Within DFT-PBEsol, the gallium aluminum phosphide GaAlP2 (R3m) is found to have a cell volume (hexagonal axes) of 243.6 Å³ and a number of formula units Z of 3.
Within MACE-MPA-0 (machine-learned potential), the Hf-Nb-Mo-Al compound HfNb3Mo3Al (R3) is found to have a cell volume (hexagonal axes) of 413.8 Å³ and a number of atoms in the cell of 24.
Within DFT-HSE06, ordered Cd0.75Zn0.25O (P-43m) is found to have a unit cell volume (8 atoms) of 120.8 Å³.
Within vdW-DF2, DyVO4 (I41/amd) is found to have a volume of the unit cell of 340.8 Å³ and a number of formula units Z of 4.